DFT results

1. TaZrTlO6 (space group P42nm, #102): r²SCAN r2SCAN gap without SOC 2.26 eV